[r2SCAN + SOC] K2NaInP2 (Ibam), holes: absolute Seebeck coefficient S(T = 600 K) at doping level N = 1e+18 cm⁻³ = 695 uV/K, absolute Seebeck coefficient S(T = 600 K) at doping level N = 1e+19 cm⁻³ = 497 uV/K, absolute Seebeck coefficient S(T = 600 K) at doping level N = 1e+20 cm⁻³ = 302 uV/K, absolute Seebeck coefficient S(T = 600 K) at doping level N = 1e+21 cm⁻³ = 137 uV/K